DFT results

Within r²SCAN, TaNb$_{6}$Ge in R$\bar{3}$m is found to have a Ta 5d orbital occupancy per atom of 3.9, a barycentre of the filled part of the Ta 5d band referenced to the Fermi energy of -1.65 eV, a Nb 4d orbital occupancy per atom of 4.3, a barycentre of the filled part of the Nb 4d band referenced to the Fermi energy of -1.76 eV, a Ge 4s orbital occupancy per atom of 1.3 and a barycentre of the filled part of the Ge 4s band referenced to the Fermi energy of -9.26 eV. Within r²SCAN, Au$_{2}$SnBi in R$\bar{3}$m is found to have a Bi 6s orbital occupancy per atom of 1.9, a barycentre of the filled part of the Bi 6s band referenced to the Fermi energy of -11.00 eV, a Bi 6p orbital occupancy per atom of 3.2 and a barycentre of the filled part of the Bi 6p band referenced to the Fermi energy of -3.18 eV. Ho$_{2}$Ni$_{2}$In in P4/mbm was studied in r²SCAN, where its In 5p orbital occupancy per atom equals 2.4 and its barycentre of the filled part of the In 5p band referenced to the Fermi energy equals -2.41 eV. Co$_{4}$Al$_{11}$ in P$\bar{1}$ was studied in r²SCAN, where its Co 3d orbital occupancy per atom equals 8.1, its barycentre of the filled part of the Co 3d band referenced to the Fermi energy equals -2.03 eV, its Al 3p orbital occupancy per atom equals 2.2 and its barycentre of the filled part of the Al 3p band referenced to the Fermi energy equals -4.54 eV. Within r2SCAN+rVV10, CsRbSnCl$_{4}$ in I4mm is found to have a Cs 5p orbital occupancy per atom of 6.0, an occupied Cs 5p band centre relative to the VBM of -8.86 eV, a Rb 4p orbital occupancy per atom of 6.0, an occupied Rb 4p band centre relative to the VBM of -11.48 eV, a Sn 5s orbital occupancy per atom of 1.9 and an occupied Sn 5s band centre relative to the VBM of -5.59 eV. Within r2SCAN+rVV10, C$_{24}$H$_{19}$NO$_{5}$S in P1 is found to have a N 2p orbital occupancy per atom of 2.3, an occupied N 2p band centre relative to the VBM of -7.45 eV, a S 3p orbital occupancy per atom of 3.7 and an occupied S 3p band centre relative to the VBM of -3.34 eV. Within r²SCAN, Zr$_{3}$Co$_{3}$Ga in Cmcm is found to have a Ga 4p orbital occupancy per atom of 2.5 and a barycentre of the filled part of the Ga 4p band referenced to the Fermi energy of -3.19 eV. Sc4CCl6 in Pbam was studied in r²SCAN, where its Sc 3d orbital occupancy per atom equals 1.6, its barycentre of the filled part of the Sc 3d band referenced to the Fermi energy equals -3.50 eV, its C 2p orbital occupancy per atom equals 3.5, its barycentre of the filled part of the C 2p band referenced to the Fermi energy equals -2.85 eV, its Cl 3p orbital occupancy per atom equals 5.4 and its barycentre of the filled part of the Cl 3p band referenced to the Fermi energy equals -5.67 eV. Within r2SCAN+rVV10, UI4Br in P-1, No. 2 is found to have a U 6d orbital occupancy per atom of 2.6, a U 5f orbital occupancy per atom of 2.8, an occupied U 5f band centre relative to the VBM of -0.70 eV, an I 5p orbital occupancy per atom of 5.0, an occupied I 5p band centre relative to the VBM of -1.39 eV and a Br 4p orbital occupancy per atom of 5.1. Within r²SCAN, Sc$_{2}$WFe$_{3}$ in P6$_{3}$/mmc is found to have a Sc 3d orbital occupancy per atom of 1.9, a barycentre of the filled part of the Sc 3d band referenced to the Fermi energy of -1.80 eV, a W 5d orbital occupancy per atom of 5.3, a barycentre of the filled part of the W 5d band referenced to the Fermi energy of -2.28 eV, a Fe 3d orbital occupancy per atom of 6.8 and a barycentre of the filled part of the Fe 3d band referenced to the Fermi energy of -2.37 eV. Mo$_{2}$P$_{4}$O$_{15}$ in P2$_{1}$/c was studied in r2SCAN+U, where its Mo 4d orbital occupancy per atom equals 3.5, its occupied Mo 4d band centre relative to the VBM equals -4.35 eV, its P 3p orbital occupancy per atom equals 1.0, its occupied P 3p band centre relative to the VBM equals -6.40 eV, its O 2p orbital occupancy per atom equals 4.9 and its occupied O 2p band centre relative to the VBM equals -3.89 eV. ScHf$_{2}$NbCo$_{8}$ in R3m was studied in r²SCAN, where its Co 3d orbital occupancy per atom equals 7.8 and its barycentre of the filled part of the Co 3d band referenced to the Fermi energy equals -2.54 eV. Within r2SCAN+U, La2NiAlO6 in C2/m is found to have a La 5d orbital occupancy per atom of 1.1, an occupied La 5d band centre relative to the VBM of -2.84 eV, a La 4f orbital occupancy per atom of 0.2, an occupied La 4f band centre relative to the VBM of -1.92 eV, a Ni 3d orbital occupancy per atom of 8.0 and an occupied Ni 3d band centre relative to the VBM of -3.49 eV. Mn$_{2}$Co$_{2}$Al$_{7}$ in C2/m was studied in r²SCAN, where its Mn 3d orbital occupancy per atom equals 5.9, its barycentre of the filled part of the Mn 3d band referenced to the Fermi energy equals -2.32 eV, its Co 3d orbital occupancy per atom equals 8.0, its barycentre of the filled part of the Co 3d band referenced to the Fermi energy equals -1.98 eV, its Al 3p orbital occupancy per atom equals 2.3 and its barycentre of the filled part of the Al 3p band referenced to the Fermi energy equals -4.02 eV. Ba2Pt6GaP in R-3m was studied in r²SCAN, where its Ga 4p orbital occupancy per atom equals 2.5, its barycentre of the filled part of the Ga 4p band referenced to the Fermi energy equals -3.36 eV, its P 3p orbital occupancy per atom equals 3.7 and its barycentre of the filled part of the P 3p band referenced to the Fermi energy equals -5.21 eV. Na$_{2}$CaZnBi$_{2}$ in Pmc2$_{1}$ was studied in r2SCAN+rVV10, where its Zn 3d orbital occupancy per atom equals 10, its barycentre of the filled part of the Zn 3d band referenced to the Fermi energy equals -7.46 eV, its Bi 6s orbital occupancy per atom equals 1.8, its barycentre of the filled part of the Bi 6s band referenced to the Fermi energy equals -10.75 eV, its Bi 6p orbital occupancy per atom equals 4.7 and its barycentre of the filled part of the Bi 6p band referenced to the Fermi energy equals -2.00 eV.